DFT results

compound, symmetry, functional, result
InRu₆Ti₅, Immm, r2SCAN, field gradient Vzz (In) -1.35 ×10²¹ V/m²; field gradient's asymmetry (In) 0.21; quadrupole coupling size (In) 25.2 MHz; highest NQR line (In) 4.18 MHz
AlFe₂B₂, P4/mbm, r2SCAN, field gradient Vzz (Fe) 1.99 ×10²¹ V/m²; field gradient's asymmetry (Fe) 0.50; field gradient Vzz (Al) 0.26 ×10²¹ V/m²; field gradient's asymmetry (Al) 0.00; quadrupole coupling size (Al) 0.922 MHz; highest NQR line (Al) 0.277 MHz